Calculated properties

FeTi<sub>3</sub>S<sub>6</sub> (P-31c), (0001) surface, top layer a half-occupied layer of Ti, then 3 S; r2SCAN meta-GGA; work function 4.00 eV
LiYF<sub>4</sub> (I4<sub>1</sub>/a); r2SCAN meta-GGA; electronic permittivity by r2SCAN 2.24